Calculated properties

Formula	Symmetry	Method	Result
Ca3La2Ag3BiF18	P3	PBE0	unit cell volume (27 atoms) 375.0 Å³
potassium sodium tantalum sulfide KNaTa2S6	#123	r2SCAN+D3(BJ)	unit-cell volume 221.9 Å³; number of atoms in the cell 10
In2GaTe3	Immm	PBE	unit cell volume (Z = 2) 351.5 Å³
lead titanium oxide PbTi2O5	#59	PBEsol	cell volume 219.6 Å³; number of atoms in the cell 16